Compound, Space group, Method, Result
BaFe2ZrO6, "P4/mmm, #123", PET-OMat-S (machine-learned potential), unit cell volume 120.8 Å³; number of formula units Z 1
AgGaSe2, P-4m2, HSE06, unit cell volume 100.3 Å³; number of formula units Z 1; volume per atom 25.08 Å³